Measured properties

DyFe2B2 (ThCr2Si2 type, I4/mmm, Z = 2, 298 K) | measured | unit cell volume 118 Å³